First-principles data

Calculations on ordered Zr0.5Ti0.5PdSi (space group #160) with r2SCAN-L yield a cell volume (hexagonal axes) of 320.8 Å³ and a number of atoms in the cell of 18. With vdW-DF, we obtain for AuNaTe (space group #194) a cell volume V of 169.5 Å³ and a number of atoms in the cell of 6. With PBEsol, we obtain for FeS4Ti2 (space group #12) a unit cell volume of 205.3 Å³ and a number of formula units Z of 2. With PBEsol, we obtain for MnNi2Pt (space group #123) a unit-cell volume (4 atoms) of 48.40 Å³. With SCAN, we obtain for Bi2NbO6Sr (space group #146) a cell volume (hexagonal axes, Z = 3) of 458.5 Å³. Calculations on Ba3SrHf2S8 (space group C2) with rev-vdW-DF2 yield a volume of the conventional unit cell of 844.8 Å³ and a number of atoms in the cell of 28. With HSE06, we obtain for As3KO6 (space group #82) a conventional cell volume of 924.0 Å³ and a number of formula units Z of 4. With r2SCAN, we obtain for K2PtTe2 (space group #71) a unit cell volume of 327.1 Å³, a number of formula units Z of 2 and a volume per atom of 32.71 Å³.